Calculated properties

formula  functional  remark  vibrational entropy (300 K) [k_B per atom]  ZPE [meV/atom]
glassy Se-Ge-In (23 at.% Ge and 12 at.% In, balance Se)  r²SCAN+rVV10  a learned potential made the glass  4.86  27.3
glassy Si$_{0.299}$B$_{0.377}$N$_{0.325}$:H (23 at.% H, density 1.845 g/cm³)  r²SCAN+rVV10  a learned potential made the glass  1.26  145
a-Ni-P (18 at.% P, balance Ni)  r2SCAN  a learned potential made the glass  3.49  39.7
glassy SiCaON (37 at.% Si, 2.4 at.% Ca, 29.1 at.% O and 31.5 at.% N)  r²SCAN+rVV10  a learned potential made the glass  1.41  107
glassy SiAlBON (24.1 at.% Si, 10 at.% Al, 6 at.% B, 34.7 at.% O and 25.1 at.% N)  r²SCAN+rVV10  a learned potential made the glass  1.42  108
a-W-Mo (45 at.% Mo, balance W)  r2SCAN  a learned potential made the glass; some cells are partly ordered  4.31  28.2
glassy aluminum phosphorus boron oxide (P/(Al+P+B) = 0.24, B/(Al+P+B) = 0.11)  r²SCAN+rVV10  a learned potential made the glass  1.65  101
glassy silicon aluminum hafnium oxide (Al/(Si+Al+Hf) = 0.33, Hf/(Si+Al+Hf) = 0.29)  r²SCAN+rVV10  a learned potential made the glass  1.89  89.3